DFT results

- K₄Ce₃PuSe₈ (R-3m, no. 166): r2SCAN+rVV10 average partial charge on potassium by Bader partitioning 0.80 e, average partial charge on cerium by Bader partitioning 1.81 e, average partial charge on plutonium by Bader partitioning 1.76 e, average partial charge on selenium by Bader partitioning -1.30 e
- BaPdAl (P4/nmm, no. 129): r2SCAN+rVV10 average partial charge on barium by Bader partitioning 1.01 e, average partial charge on palladium by Bader partitioning -2.50 e, average partial charge on aluminum by Bader partitioning 1.50 e
- Hf₃Nb₂Ga₃ (P6₃/mcm, no. 193): r²SCAN average partial charge on hafnium by Bader partitioning 1.14 e, average partial charge on niobium by Bader partitioning 0.54 e, average partial charge on gallium by Bader partitioning -1.50 e
- NiRuSi₂ (P2₁, no. 4): r²SCAN average partial charge on nickel by Bader partitioning -0.26 e, average partial charge on ruthenium by Bader partitioning -0.93 e, average partial charge on silicon by Bader partitioning 0.59 e
- BaGaBi2 (C2/c): r2SCAN+rVV10 average partial charge on barium by Bader partitioning 1.26 e, average partial charge on gallium by Bader partitioning -0.10 e, average partial charge on bismuth by Bader partitioning -0.58 e
- Na₃CrH₇ (Cm, no. 8): r²SCAN average partial charge on sodium by Bader partitioning 0.85 e, average partial charge on chromium by Bader partitioning 1.24 e, average partial charge on hydrogen by Bader partitioning -0.54 e
- La₃InO₃ (C2/m, no. 12): r²SCAN average partial charge on lanthanum by Bader partitioning 1.88 e, average partial charge on indium by Bader partitioning -1.42 e, average partial charge on oxygen by Bader partitioning -1.40 e
- Th₃Tl₅ (Cmcm, no. 63): r²SCAN average partial charge on thorium by Bader partitioning 1.50 e, average partial charge on thallium by Bader partitioning -0.90 e